{"formula": "orthorhombic BaLaAu₃", "sg": "Cmcm, No. 63", "xc": "r2SCAN", "elastic tensor component C44 [GPa]": 20.6, "elastic tensor component C55 [GPa]": 26.9, "elastic tensor component C66 [GPa]": 17.3}
{"formula": "tetragonal Ba₂PdAg₃In₄", "sg": "P4̄m2, No. 115", "xc": "r2SCAN", "average Bader volume per Ba atom [Å³]": 28.3, "average Bader volume per Pd atom [Å³]": 25.4, "average Bader volume per Ag atom [Å³]": 26.4, "average Bader volume per In atom [Å³]": 26.0}
{"formula": "triclinic FeSi₄P₄", "sg": "P1, No. 1", "case": "oxygen replacing phosphorus (O(P)), 1a site at x = 0.76, y = 0.64, z = 0.56, growth conditions giving the lowest defect formation energy", "xc": "r2SCAN with HSE06 band edges", "E_f(q = +1, EF = E_VBM) [eV]": 1.45, "E_f(q = 0, EF = E_VBM) [eV]": 2.84, "E_f(q = -1, EF = E_VBM) [eV]": 4.36}
{"formula": "trigonal Mn₄FeGe₃(112̄2) surface", "sg": "P3̄1m, No. 162", "xc": "r2SCAN", "workfunction [eV]": 4.32}
{"formula": "tetragonal RuPt₆Pd", "sg": "P4/mmm, No. 123", "case": "neutral missing platinum atom (v(Pt)) (next to 8 Pt and 4 Ru), relative to the pure elements, supercell of 32 atoms", "xc": "HSE06", "remark": "doubtful: it includes the strain energy of another functional's geometry", "formation enthalpy [eV]": 0.82}
{"formula": "HfGe₂/AlGaN₂ (0001) Schottky contact", "xc": "r2SCAN with HSE06 band edges", "remark": "this method failed its lab check", "barrier height ΦBn [eV]": 0.68, "barrier height ΦBp [eV]": 3.50}
{"formula": "tetragonal Pt₄Pd₅Zn₄(110) surface", "sg": "I4/m, No. 87", "case": "20.5 Å thick", "xc": "PBEsol", "theoretical bandgap [eV]": 0.00}
{"formula": "SmSbTe", "sg": "P4/nmm", "case": "(001) surface, ending in Te over Sm", "xc": "r2SCAN+rVV10", "outward relaxation of surface Te atoms relative to the slab center [angstrom]": 0.06}
{"formula": "triclinic NaZnHP₂O₇", "sg": "P1̄, No. 2", "case": "for T = 300 K", "xc": "r2SCAN", "cubic anharmonicity of the forces at classical thermal amplitudes as a percentage of the harmonic term": 13, "percentage share of four-phonon interactions in the scattering of heat-conducting phonons": 18, "coherences' conductivity κC as a percentage of total lattice thermal conductivity": 27}
{"formula": "orthorhombic NiPtSi(110) surface", "sg": "Pnma, No. 62", "case": "treated as non-magnetic", "xc": "r2SCAN", "workfunction [eV]": 5.00}
{"formula": "Zr4AuZnC2", "sg": "P-6m2", "xc": "r2SCAN", "average interband contribution to Im(ε) in the 800–2500 nm range": 38}
{"formula": "Cs3MoF8", "sg": "Cmc21", "xc": "r2SCAN+U", "theoretical bandgap [eV]": 1.73}